Computed values

We ran r2SCAN + spin-orbit coupling on conduction-band electrons in monoclinic MoMgCa₂O₆ (P2₁/c, No. 14) and found that its peak τ-scaled power factor σS²/τ at 300 K is 16 ×10¹⁰ W/(m K² s), its peak τ-scaled power factor σS²/τ at 600 K is 29 ×10¹⁰ W/(m K² s) and its peak τ-scaled power factor σS²/τ at 900 K is 31 ×10¹⁰ W/(m K² s).
When conduction-band electrons in rhombohedral AgAsS₂ (R3̄, No. 148) is calculated with HSE06 + spin-orbit coupling, the peak τ-scaled power factor σS²/τ at 300 K is 17 ×10¹⁰ W/(m K² s), the peak τ-scaled power factor σS²/τ at 600 K is 22 ×10¹⁰ W/(m K² s) and the peak τ-scaled power factor σS²/τ at 900 K is 21 ×10¹⁰ W/(m K² s).
We ran HSE06 + spin-orbit coupling on conduction-band electrons in orthorhombic AgLaBaTe₂S (Cmcm, No. 63) and found that its peak τ-scaled power factor σS²/τ at 300 K is 3.2 ×10¹⁰ W/(m K² s), its peak τ-scaled power factor σS²/τ at 600 K is 9.0 ×10¹⁰ W/(m K² s) and its peak τ-scaled power factor σS²/τ at 900 K is 17 ×10¹⁰ W/(m K² s).
We ran HSE06 + spin-orbit coupling on electrons in KSnAs (P63mc) and found that its maximum power factor divided by relaxation time at 300 K with a Seebeck coefficient magnitude of at least 100 μV/K is 13 ×10¹⁰ W/(m K² s).